compound & space group & system & theory & remark & result \\
\hline
Ra$_2$BiCmO$_6$ & #12 & - & r2SCAN & - & electron density of states mass 0.28 m_e; effective density of conduction states at 300 K 3.7e+18 per cm³; distance to the next conduction band of its spin 0.22 eV; hole mass 1.2 m_e; hole density of states mass 3.3 m_e; effective density of valence states at 300 K 1.5e+20 per cm³ \\
Pd$_6$CoFe & #123 & - & r2SCAN & - & magnetisation 0.78 T; spin polarisation at Fermi level -59 % \\
Ta$_4$Ba$_5$O$_{15}$ & #164 & (01-11)-oriented surface, top layer BaO, then Ba and, on the other side, top layer Ba, then O & r2SCAN & - & mean surface energy 1.00 J/m²; filled surface states above valence top 0.56 eV; mean tensile surface stress averaged over directions 1.4 N/m \\
Ba$_7$B$_4$S$_{13}$ & #15 & - & r2SCAN+rVV10 & - & elastic constant (C46) -0.6 GPa \\
RhIn$_2$Na$_3$O$_6$ & #12 & - & r2SCAN & - & electrons per atom (filled shells, In 5s) 0.6; band centre from the valence band top (filled shells, In 5s) -5.65 eV; electrons per atom (filled shells, In 5p) 0.7; band centre from the valence band top (filled shells, In 5p) -4.30 eV; electrons per atom (filled shells, Rh 4d) 7.4; band centre from the valence band top (filled shells, Rh 4d) -1.84 eV \\
Tb2Co3Si5 & Ibam & - & r2SCAN & - & density 7.17 g/cm³ \\
perovskite manganese titanate & - & (121)-oriented surface & r2SCAN & - & surface energy 1.18 J/m² \\
Pb2CeCrO6 & P21/c & - & r2SCAN+U & - & electrons per atom (filled shells, Ce 4f) 0.9; band centre from the valence band top (filled shells, Ce 4f) -2.22 eV; electrons per atom (filled shells, Cr 3d) 3.9; band centre from the valence band top (filled shells, Cr 3d) -3.24 eV; electrons per atom (filled shells, O 2p) 4.8; band centre from the valence band top (filled shells, O 2p) -2.82 eV \\
CuGa5S8 & P-42m & - & r2SCAN & signs depend on the cell's orientation & piezoelectric strain coefficient (d14) -3.0 pC/N; piezoelectric strain coefficient (d36) -1.0 pC/N \\
TiZrCl$_4$Br$_4$ & #3 & 1/1 SL & HSE06+D3 & doubtful: two programs disagree under rev-vdW-DF2 & lattice constant b 8.020 Å \\
Sc$_6$AsS$_5$ & #12 & neutral vacant sulfur site, Wyckoff position 4h (0, 0.17, 0.5), in the S-rich limit & r2SCAN & - & formation energy 4.30 eV \\
C$_{14}$H$_{10}$IN & #9 & - & r2SCAN+rVV10 & - & theoretical band gap 3.40 eV \\